Pmn21 Cu2HgSiSe4(110) on Fm-3m HoN(100) was studied in r2SCAN+rVV10 with HSE06 band edges (remark: 4f levels left out), where its valence offset (film less substrate) equals -0.393 eV and its conduction offset (film less substrate) equals -0.182 eV. RbHoS₂ (112̄0) [R3̄m] on top of Sr₂TiO₄ (001) [I4/mmm] was studied in r2SCAN+rVV10 with HSE06 band edges (remark: 4f levels left out), where its valence offset (film less substrate) equals 1.25 eV and its conduction offset (film less substrate) equals 0.87 eV. SrCl₂ (111) [Fm3̄m] on top of PbS (111) [Fm3̄m] was studied in r2SCAN+rVV10 with HSE06 band edges, where its valence offset (film less substrate) equals -3.91 eV. Within r2SCAN+rVV10 with HSE06 band edges, TiNiSn (100) [F4̄3m] on top of ZnGa₂O₄ (100) [Fd3̄m], coincidence cell 2 is found to have a valence offset (film less substrate) of 3.75 eV and a conduction offset (film less substrate) of -0.0696 eV. Gd₂O₃ (110) [Ia3̄] on top of MgSe₂ (110) [Pa3̄] was studied in r2SCAN+rVV10 with HSE06 band edges (remark: 4f levels left out), where its valence offset (film less substrate) equals -1.98 eV and its conduction offset (film less substrate) equals 0.75 eV. C2/m Al2O3(100) on Pnma LaYO3(100) was studied in r2SCAN+rVV10 with HSE06 band edges, where its valence offset (film less substrate) equals -0.52 eV and its conduction offset (film less substrate) equals -0.24 eV. Within r2SCAN+rVV10 with HSE06 band edges, P42/mnm MgTa2O6(100) on Fm-3m GeTe(100) is found to have a valence offset (film less substrate) of -4.34 eV and a conduction offset (film less substrate) of -0.178 eV. BaTiO₃ (112̄0) [R3m] on top of HfO₂ (110) [Fm3̄m], coincidence cell 2 was studied in r2SCAN+rVV10 with HSE06 band edges, where its valence offset (film less substrate) equals -0.477 eV and its conduction offset (film less substrate) equals -2.24 eV.